KTlPb2Cl8 (P2/m, monoclinic); r²SCAN+rVV10 shifted to the HSE06 gap; n(589 nm) at 42° from the a axis: 2.03; refractive index nb at 589 nm: 2.07; n(589 nm) at 43° from c: 2.18
Ni3CuGe2 (Imma, orthorhombic); r2SCAN; per-atom electron population of the occupied Ni(3d) states: 8.9; Ni 3d-band center vs. EF (occupied states): -2.23 eV; per-atom electron population of the occupied Cu(3d) states: 9.8; Cu 3d-band center vs. EF (occupied states): -3.00 eV; per-atom electron population of the occupied Ge(4s) states: 1.5; Ge 4s-band center vs. EF (occupied states): -9.95 eV
glassy SiLaOx (Si:La = 95:5); r²SCAN+rVV10 (remark: a learned potential made the glass; the cells have voids); average La Born effective charge Z*: 3.61 e; average O Born effective charge Z*: -1.63 e; average Si Born effective charge Z*: 3.19 e
Sr2Ir3CuAs4 (P-4m2, tetragonal), Mössbauer signal from 193Ir nuclei; r2SCAN; mean isomer shift δ with respect to metallic iridium: -0.13 mm/s
Ag5Al3 (Pmm2, orthorhombic); r2SCAN; formation enthalpy: -0.02 eV atom⁻¹
SrMgCoF6 (P-31c); r²SCAN+U and HSE06; frequency of the highest polar LO mode: 535 cm-1
In4Ga2TeSe5 (P3m1, trigonal), Ge_{Ga} defect (next to 1 In and 3 Se), substituted fraction x = 1/6; rev-vdW-DF2 (remark: doubtful); net spin magnetization integrated over the cell: 0.117 μ_B; largest local spin magnetic moment μ_spin: 0.018 μ_B
SrMg2MnSe4 (Cmcm, orthorhombic); r2SCAN; average spin moment per Mn atom including induced moments: 4.89 μ_B
Mn2IrO4 (Cmmm, orthorhombic); HSE06; calculated bandgap: 0.00 eV
RbNa2AgF8 (P-1, triclinic); r2SCAN; principal EFG component Vzz at the Rb site: 5.61 ×10²¹ V/m²; asymmetry parameter of the electric field gradient at Rb: 0.94; Rb quadrupolar coupling constant CQ (absolute value): 18.1 MHz; position of the highest-frequency peak in the rubidium NQR spectrum: 10.3 MHz; principal EFG component Vzz at the Na site: 0.98 ×10²¹ V/m²; asymmetry parameter of the electric field gradient at Na: 0.34
orthorhombic MoO3(100) covered by cubic BeS(110); r²SCAN+rVV10 with HSE06 band edges; valence band step from the substrate to the film: 2.35 eV; conduction band step from the substrate to the film: 3.22 eV
Ca8Rh2Au3 (Cmmm, orthorhombic); r2SCAN; reflectance at a wavelength of 450 nm: 53 %; reflectance at a wavelength of 550 nm: 58 %; reflectance at a wavelength of 633 nm: 62 %; reflectance at a wavelength of 650 nm: 62 %
Bi2GeO5 (Cm, monoclinic); r2SCAN; conduction-band effective mass: 0.54 m_e
V12PdPt3 (Pmmm, orthorhombic); r2SCAN; formation enthalpy: -0.41 eV atom⁻¹
Tl2SrSe2 (R-3m, rhombohedral), temperature: 300; r²SCAN+rVV10; κL,c(300 K) from DFT (r2SCAN) + phonon BTE: 0.98 W/m·K
Nb3Te0.75Pt0.25 (Pm-3n, cubic), random solid solution; r2SCAN; mean separation between nearest-neighbor niobium and tellurium atoms: 2.94 Å; mean separation between nearest-neighbor niobium and platinum atoms: 2.91 Å
AgPF6 (Fm-3m, cubic), free carriers (electrons); HSE06 + spin-orbit coupling; largest ratio of power factor to scattering time at 300 K: 3.3 ×10¹⁰ W/(m K² s); largest ratio of power factor to scattering time at 600 K: 9.3 ×10¹⁰ W/(m K² s); largest ratio of power factor to scattering time at 900 K: 17 ×10¹⁰ W/(m K² s)
BaMg6Tl2 (P4/mmm, tetragonal); r2SCAN; average QTAIM charge of Ba: 1.24 e; average QTAIM charge of Mg: 0.49 e; average QTAIM charge of Tl: -2.09 e
MoAl (Cm); BEEF-vdW; formation enthalpy: -0.15 eV atom⁻¹
NaLi2AcAs2 (P-3m1, trigonal); r2SCAN; ΔE_hull: 0.0 meV per atom; cohesive energy of the solid: 3.36 eV atom⁻¹; density ρ: 5.25 g/cm³; formation energy with SOC: -1.114 eV atom⁻¹
TaMnFe2C (P4/mmm, tetragonal); r2SCAN; volume per atom: 11.2 Å³/atom
Ti4Ru8SnGe3 (Pm-3m, cubic); r²SCAN-L; formation enthalpy: -0.64 eV atom⁻¹
SrCaAu2As2 (P-3m1, trigonal); r2SCAN; average QTAIM charge of Sr: 1.47 e; average QTAIM charge of Ca: 1.48 e; average QTAIM charge of Au: -0.72 e; average QTAIM charge of As: -0.75 e
EuZrS3 (Pnma, orthorhombic); r2SCAN; average Bader volume of Eu: 19.3 Å^3; average Bader volume of Zr: 12.5 Å^3; average Bader volume of S: 26.4 Å^3